Calculated properties

Compound, Symmetry, Case, Method, Electronic heat capacity coefficient γ [mJ/(mol K²)]
trigonal IrPt5Ni3, P31m, -, PBEsol+DMFT, 50.058
cubic Ti3GaC, Pm-3m, -, PBEsol+DMFT, 8.495
monoclinic Ir3Ni2, C2/m, -, PBEsol+DMFT, 13.925
tetragonal LaRh2SiP, I4mm, -, PBEsol+DMFT, 8.225
orthorhombic Ti3InO, Cmcm, at p = 9 GPa, PBEsol+DMFT, 8.975
WC-type RuB, -, -, PBEsol+DMFT, 1.378
hexagonal Ti2Se, P63/mmc, -, PBEsol+DMFT, 5.277
monoclinic Nb10SnPb, C2/m, uniaxial strain ε = -2.25% along [100], PBEsol+DMFT, 27.64
orthorhombic Zr2NbVN4, Pmm2, -, PBEsol+DMFT, 15.808
Nb2IrAl3, P63/mmc, -, PBEsol+DMFT, 8.316
tetragonal K2CuAuF6, I4/mmm, -, PBEsol+DMFT, 26.70
tetragonal ScRuC2, P4/nmm, -, PBEsol+DMFT, 7.032
cubic Re2CoGa, F-43m, -, PBEsol+DMFT, 34.836
tetragonal VPdAl2, P4/mmm, -, PBEsol+DMFT, 16.792
rhombohedral V2CoNiSi2, R-3m, -, PBEsol+DMFT, 57.162
Ca3NiN3, Cmcm, -, PBEsol+DMFT, 27.307
orthorhombic WRh2Cu, Fmmm, -, PBEsol+DMFT, 4.348
trigonal TiPd7Cu4, P-3m1, -, PBEsol+DMFT, 13.04
rhombohedral NiPt3, R-3m, -, PBEsol+DMFT, 25.720
tetragonal DyCo2Ge2(100) surface, I4/mmm, 3.9 Å thick, PBEsol+DMFT, 15.305
orthorhombic TiFeSi, Pnma, -, PBEsol+DMFT, 2.919
tetragonal Pt2NiAg(110) surface, P4/mmm, 7.7 Å thick, PBEsol+DMFT, 34.912
cubic LiVIrAl, F-43m, -, PBEsol+DMFT, 0.588
FeNiS, P-3m1, -, PBEsol+DMFT, 8.892
L12 TaRh3, -, -, PBEsol+DMFT, 5.244
monoclinic Ta2Nb4AsP5, Cm, -, PBEsol+DMFT, 1.82
rhombohedral Pb2ZrNbO6, R3m, -, PBEsol+DMFT, 12.53
Hf2Co3Ni4, C2/m, -1.6% biaxial strain in the (010) plane, PBEsol+DMFT, 49.824
orthorhombic MoGeO4, Pmmm, -, PBEsol+DMFT, 21.798
RuCoNiAl, -, "(100) surface slab, ~7 Å thick, outermost Al replaced by Ir", PBEsol+DMFT, 41.60
TiWO3, C2/m, -, PBEsol+DMFT, 11.720
orthorhombic YCo, Cmcm, -, PBEsol+DMFT, 4.836